{"compound": "BaSr2Si3O9", "space_group": "R3m", "method": "PBEsol+D3", "remark": "doubtful: it includes the strain energy of another functional's geometry", "energy of mixing from BaSiO3 and SrSiO3 in the R-3m structure [meV/atom]": 12.42}